Computed values

Task: estimate the DFT-r2SCAN result for BiZnInS4 [Imma].
Answer: conduction-band effective mass along a 0.18 m_0, conduction-band effective mass along b 0.25 m_0 and electron effective mass along c 0.33 m_0

Q: What does r2SCAN+U give for rhombohedral MoO6TaV2 [R3, no. 146]?
A: The electron effective mass in the ab plane is 4.6 m_0 and the electron effective mass along c is 2.2 m_0.

Task: estimate the DFT-r2SCAN result for orthorhombic AgHfInS3 [Cmcm, no. 63].
Answer: conduction-band effective mass along a 0.21 m_0, conduction-band effective mass along b 0.94 m_0 and electron effective mass along c 2.8 m_0

Q: What does DFT-r2SCAN give for orthorhombic CdCsF5Tl2 [Immm, no. 71]?
A: The electron effective mass along c is 0.40 m_0, the conduction-band effective mass along a is 0.61 m_0 and the conduction-band effective mass along b is 0.77 m_0.

Task: estimate the r2SCAN+U result for orthorhombic MnO4SiZn [Cmcm, no. 63].
Answer: electron effective mass along c 0.32 m_0, conduction-band effective mass along b 0.40 m_0 and conduction-band effective mass along a 0.43 m_0

Q: What does r2SCAN+rVV10 give for triclinic C24H32N2O4 [P-1, no. 2]?
A: The conduction-band effective mass at 15° from [10−1] is 1.6 m_0 and the conduction-band effective mass at 8° from [101] is 8.1 m_0.

Q: What does r2SCAN+rVV10 give for monoclinic AgAu2RbS2 [C2/m, no. 12]?
A: The conduction-band effective mass along b is 0.25 m_0, the me* at 18° from the ab-plane normal is 0.47 m_0 and the electron effective mass in a direction tilted 18 degrees from the a axis is 0.81 m_0.

Q: What does DFT-r2SCAN give for NaLi2GdBi2 [P-3m1]?
A: The electron effective mass in the ab plane is 0.40 m_0 and the electron effective mass along c is 1.5 m_0.

Task: estimate the r2SCAN+rVV10 result for monoclinic C9H6Cd2Cl3N7 [P21, no. 4].
Answer: conduction-band effective mass along b 3.3 m_0, electron effective mass perpendicular to the bc plane 5.0 m_0 and electron effective mass along c 12 m_0

Q: What does r2SCAN+U give for triclinic Mn3O24P6Sb2Ti [P1, no. 1]?
A: The conduction-band effective mass at 10° from [011] is 2.2 m_0, the conduction-band effective mass at 12° from [110] is 4.6 m_0 and the conduction-band effective mass at 8° from [101] is 10 m_0.

Q: What does r2SCAN+U give for brannerite-type cobalt metavanadate?
A: The conduction-band effective mass along b is 2.4 m_0, the electron effective mass in a direction tilted 4 degrees from the a axis is 11 m_0 and the me* at 4° from the ab-plane normal is 35 m_0.

Task: estimate the DFT-r2SCAN result for Li2Sc2USe6 [C2/m].
Answer: conduction-band effective mass along a 3.1 m_0 and conduction-band effective mass along b 3.2 m_0

Q: What does r2SCAN+U give for monoclinic Ca2MnO7V [Cm, no. 8]?
A: The electron effective mass in a direction tilted 5 degrees from the a axis is 1.5 m_0, the conduction-band effective mass along b is 12 m_0 and the me* at 5° from the ab-plane normal is 12 m_0.

Task: estimate the r2SCAN+rVV10 result for orthorhombic C7H8N2O3 [Pnma, no. 62].
Answer: conduction-band effective mass along a 12 m_0, electron effective mass along c 14 m_0 and conduction-band effective mass along b 25 m_0

Task: estimate the DFT-r2SCAN result for orthorhombic zinc silicate (Zn2SiO4) [Pnma, no. 62].
Answer: conduction-band effective mass along b 0.34 m_0, electron effective mass along c 0.34 m_0 and conduction-band effective mass along a 0.36 m_0

Task: estimate the r2SCAN+rVV10 result for orthorhombic Cs2S2SeTi [Cmcm, no. 63].
Answer: electron effective mass along c 0.38 m_0, conduction-band effective mass along b 18 m_0 and conduction-band effective mass along a 24 m_0